First-principles data

formula; symmetry; theory; result
MnIr2Al8 intermetallic; Immm; r²SCAN; "states at the Fermi level per eV per atom of its element (Mn 3d) 0.27; states at the Fermi level per eV per atom of its element (Ir 5d) 0.14; states at the Fermi level per eV per atom of its element (Al 3p) 0.098"
NdGa2 intermetallic; P6/mmm; r²SCAN; "states at the Fermi level per eV per atom of its element (Nd 5d) 0.79; states at the Fermi level per eV per atom of its element (Ga 4s) 0.009; states at the Fermi level per eV per atom of its element (Ga 4p) 0.18"
barium palladium fluoride BaPd2F11; I4/mcm; r²SCAN; "states at the Fermi level per eV per atom of its element (Ba 5d) 0.022; states at the Fermi level per eV per atom of its element (Pd 4d) 1.91; states at the Fermi level per eV per atom of its element (F 2p) 0.58"
lutetium germanide LuGe2; Cmcm; r²SCAN; "states at the Fermi level per eV per atom of its element (Lu 5d) 0.46; states at the Fermi level per eV per atom of its element (Lu 4f) 0.004; states at the Fermi level per eV per atom of its element (Ge 4s) 0.027; states at the Fermi level per eV per atom of its element (Ge 4p) 0.29"
Ca2PtZn7; P-4m2; r²SCAN; "states at the Fermi level per eV per atom of its element (Ca 3d) 0.59; states at the Fermi level per eV per atom of its element (Pt 5d) 0.25; states at the Fermi level per eV per atom of its element (Zn 3d) 0.007"
Ca3Ag4Al7; C2/m; r²SCAN; "states at the Fermi level per eV per atom of its element (Ca 3d) 0.42; states at the Fermi level per eV per atom of its element (Ag 4d) 0.050; states at the Fermi level per eV per atom of its element (Al 3p) 0.37"
CaLaCuAl intermetallic; F-43m; r²SCAN; "states at the Fermi level per eV per atom of its element (Ca 3d) 0.38; states at the Fermi level per eV per atom of its element (La 5d) 0.78; states at the Fermi level per eV per atom of its element (La 4f) 0.13; states at the Fermi level per eV per atom of its element (Cu 3d) 0.16; states at the Fermi level per eV per atom of its element (Al 3p) 1.20"
LaIn5 intermetallic; Immm; r²SCAN; "states at the Fermi level per eV per atom of its element (La 5d) 0.57; states at the Fermi level per eV per atom of its element (La 4f) 0.14; states at the Fermi level per eV per atom of its element (In 5s) 0.086; states at the Fermi level per eV per atom of its element (In 5p) 0.28"
manganese rhodium antimonide Mn5Rh6Sb; Immm; r²SCAN; "states at the Fermi level per eV per atom of its element (Mn 3d) 0.45; states at the Fermi level per eV per atom of its element (Rh 4d) 0.45; states at the Fermi level per eV per atom of its element (Sb 5s) 0.026; states at the Fermi level per eV per atom of its element (Sb 5p) 0.12"
FePd3; I4/mmm; r²SCAN; "states at the Fermi level per eV per atom of its element (Fe 3d) 0.33; states at the Fermi level per eV per atom of its element (Pd 4d) 0.35"
LaYNi4Sn2 intermetallic; P-6m2; r²SCAN; "states at the Fermi level per eV per atom of its element (La 5d) 0.86; states at the Fermi level per eV per atom of its element (La 4f) 0.076; states at the Fermi level per eV per atom of its element (Y 4d) 0.48; states at the Fermi level per eV per atom of its element (Ni 3d) 0.54; states at the Fermi level per eV per atom of its element (Sn 5s) 0.019; states at the Fermi level per eV per atom of its element (Sn 5p) 0.55"
MgZrAu4; Cmmm; r²SCAN; "states at the Fermi level per eV per atom of its element (Zr 4d) 0.86; states at the Fermi level per eV per atom of its element (Au 5d) 0.049"
Sr2RhGa intermetallic; R3m; r²SCAN+rVV10; "states at the Fermi level per eV per atom of its element (Sr 4d) 0.54; states at the Fermi level per eV per atom of its element (Rh 4d) 0.43; states at the Fermi level per eV per atom of its element (Ga 4s) 0.067; states at the Fermi level per eV per atom of its element (Ga 4p) 0.59"
Mg2Pd2Zn3 intermetallic; C2/m; r²SCAN; "states at the Fermi level per eV per atom of its element (Pd 4d) 0.14; states at the Fermi level per eV per atom of its element (Zn 3d) 0.008"
Ca2Cu3Ga intermetallic; P6_3/mmc; r²SCAN; "states at the Fermi level per eV per atom of its element (Ca 3d) 0.47; states at the Fermi level per eV per atom of its element (Cu 3d) 0.11; states at the Fermi level per eV per atom of its element (Ga 4s) 0.037; states at the Fermi level per eV per atom of its element (Ga 4p) 0.72"
Ca2Sc4Bi3O2; I4/mmm; r²SCAN; "states at the Fermi level per eV per atom of its element (Ca 3d) 0.12; states at the Fermi level per eV per atom of its element (Sc 3d) 0.75; states at the Fermi level per eV per atom of its element (Bi 6s) 0.003; states at the Fermi level per eV per atom of its element (Bi 6p) 0.047; states at the Fermi level per eV per atom of its element (O 2p) 0.041"